crystal; symmetry; method; result
BAl2N2As; P3m1, #156; PET-OMAD-S (machine-learned potential); "cell volume V 140.3 Å³; number of atoms in the cell 12"
InGa3O6; R3, #146; DFT-PBE; "cell volume V (hexagonal axes) 323.8 Å³; number of formula units Z 3"
CdSc4P4S; R3m, #160; DFT-PBEsol; "cell volume V (hexagonal axes) 754.3 Å³; number of atoms in the cell 30"
CoPdNi; P3m1, #156; EAM (force field); "cell volume V (Z = 1) 37.65 Å³; volume per atom 12.55 Å³"
Zn2SnGeO6; R3, #146; rigid-ion Morse (force field); "cell volume V (hexagonal axes) 313.5 Å³; number of atoms in the cell 30"
In2PSb; P3m1, #156; SevenNet-l3i5 (machine-learned potential); "cell volume V (4 atoms) 126.6 Å³; volume per atom 31.64 Å³"
CrS2 (chromium disulfide); R3m, #160; DFT (LDA); "cell volume V (hexagonal axes) 135.8 Å³; number of atoms in the cell 9"
Li3BiO4; P42/mnm; DFT (r2SCAN); "cell volume V 321.3 Å³; number of atoms in the cell 32; volume per atom 10.04 Å³"
SrRu2As2; I4/mmm, #139; PET-OMat-S (machine-learned potential); cell volume V (Z = 2) 202.1 Å³
PTe; I4/mmm, #139; HSEsol; "cell volume V (Z = 4) 193.7 Å³; volume per atom 24.21 Å³"
C28P10OCl6; P3, #143; r2SCAN+rVV10; "cell volume V 671.0 Å³; number of atoms in the cell 45"
Mg2NiAl; P63/mmc, #194; hybrid DFT (HSE06); "cell volume V 133.1 Å³; number of atoms in the cell 8"
NdInTe3; Cmcm; DFT (r2SCAN); cell volume V (Z = 4) 636.6 Å³
VS2; P-3m1; PBE+D3(BJ); cell volume V (3 atoms) 47.86 Å³
SrCeN2; Pmmm; DFT (r2SCAN); "cell volume V 208.4 Å³; number of formula units Z 3; volume per atom 17.37 Å³"
EuHg7Zn8Se8S8; R3m, #160; r2SCAN+rVV10; "cell volume V (hexagonal axes) 2340 Å³; number of formula units Z 3; volume per atom 24.38 Å³"
Sn3SiC4; P-43m, #215; DFT (LDA); "cell volume V (8 atoms) 110.2 Å³; volume per atom 13.78 Å³"
BaAl2Hf2O8; P-3; DFT (r2SCAN); "cell volume V 227.9 Å³; number of formula units Z 1"
Ga2Al4PNAs4; Cm, #8; hybrid DFT (HSE06); "cell volume V (24 atoms) 479.4 Å³; volume per atom 19.98 Å³"
MgCd4Se5; R3m, #160; DFT (LDA); "cell volume V (hexagonal axes) 816.7 Å³; number of formula units Z 3"
BaLaNiAsO6; Cm, #8; DFT-PBEsol; "cell volume V 237.5 Å³; number of formula units Z 2"
PbCd2SSe2; Imm2, #44; BEEF-vdW; "cell volume V 392.1 Å³; number of formula units Z 2"
InGaN2; P3m1, #156; r2SCAN+rVV10; "cell volume V 53.63 Å³; number of atoms in the cell 4; volume per atom 13.41 Å³"
Al4Si4C7; P-3m1, #164; DFT-PBE; cell volume V (15 atoms) 165.8 Å³
Pt2CoPdNi4Si4; Amm2; hybrid DFT (HSE06); "cell volume V (Z = 2) 289.9 Å³; volume per atom 12.08 Å³"
A15 Nb3Si; Pm-3n, #223; DFT (r2SCAN); cell volume V (8 atoms) 132.5 Å³
Ba2CuO2(OH)2; P21/m, #11; DFT (r2SCAN); cell volume V (18 atoms) 270.2 Å³
SrCuCrS3; Cmcm, #63; DFT (r2SCAN); "cell volume V 448.3 Å³; number of atoms in the cell 24"
Ge2Ru2O9; Cm, #8; r2SCAN+rVV10; cell volume V (26 atoms) 333.8 Å³
In2AlAs2Sb; Imm2, #44; PET-OMAD-S+D3(BJ) (machine-learned potential); "cell volume V 329.8 Å³; number of atoms in the cell 12; volume per atom 27.49 Å³"
Ti3W2O12; C2/m; r2SCAN+U; "cell volume V (Z = 4) 859.5 Å³; volume per atom 12.64 Å³"
RbSr2Br4Cl; I4/mcm, #140; r2SCAN+rVV10; cell volume V (32 atoms) 993.6 Å³